DFT results

Sr2(NO3)(OH)3 in P-62m, interstitial Sr, in equilibrium with the phases into which the crystal would decompose by r2SCAN with HSE06 band edges (remark: further charges may be stable) => energy of formation for net charge +2 with the electron chemical potential at the VBM -1.34 eV, energy of formation for net charge +1 with the electron chemical potential at the VBM 0.86 eV, energy of formation for net charge 0 with the electron chemical potential at the VBM 4.00 eV
In3Co2Nb3 in P-62m by MACE-MPA-0 (machine-learned potential) => G_VRH 48.67 GPa, aggregate Young's modulus Y (VRH) 130.9 GPa, c11 203.8 GPa, c12 119.0 GPa, c13 110.2 GPa, c33 183.9 GPa
Zn2Cu2Ba3P4 in P-3m1 by r2SCAN meta-GGA => number of electrons in occupied 3p states per P atom 4.7, occupied P 3p band centre relative to E_F -2.93 eV
half-Heusler BiNiSc in F-43m, CB electrons by r2SCAN + SOC (remark: The undoped crystal's own electrons and holes change the coefficient by 10 μV/K or more up to 10¹⁹ per cm³ at 300 K, up to 10²⁰ at 600 K and up to 10²⁰ at 900 K, and the second set's often at heavier doping and lower temperature too. Those values, of which some even have their sign reversed, hang on the gap, and on giving electrons and holes the same relaxation time. HSE06 gives these bands a gap of 0.18 eV) => S (600 K, doping 1e+18 cm⁻³) 1 μV K⁻¹, S (600 K, doping 1e+19 cm⁻³) -71 μV K⁻¹, S (600 K, doping 1e+20 cm⁻³) -269 μV K⁻¹, S (600 K, doping 1e+21 cm⁻³) -120 μV K⁻¹
BaSr2P2O8 in R-3m by r2SCAN meta-GGA => ρ_calc 4.81 g/cm³, E_hull (compound itself excluded from the hull) 13 meV per atom, E_coh 5.85 eV atom⁻¹
CdZnPbO4 in Imma by r2SCAN meta-GGA => cell volume per atom 13 Å³/atom
Zr4O(0001) slab in R-3, 3 Zr termination above O and 3 Zr by r2SCAN meta-GGA => work function φ 4.3 eV
ZrGaSbO6 in P42nm by r2SCAN meta-GGA => maximum TSM electromechanical coupling k² 1.0 %, max. e31,f (clamped film) 0.53 C m⁻², maximum harvesting FOM (e_31,f)²/(ε_0ε_r) 1.8 GPa